* Al3Ru4Mo (#123), neutral vacant molybdenum site, simulation box of 32 atoms: PBEsol+DMFT largest lasting moment of a d shell in the paramagnet 0.127 μB, largest instantaneous moment of a d shell 1.706 μB
* Nb2Zr3Ge3 (#193): r²SCAN bulk modulus 148 GPa
* CdK3F6 (#2): HSE06 sizes of the largest moments within atomic spheres (Cd) 0.24 μB, sizes of the largest moments within atomic spheres (F) 0.23 μB
* MgKAs (#129), vacant arsenic site: the study of a defect in DD-RSH-CAM (with r2SCAN+rVV10's lattice and size correction) defect's donor level by DD-RSH-CAM, below the conduction-band bottom 0.13 eV, distance of the As vacancy's deepest level from a band edge, by DD-RSH-CAM 0.67 eV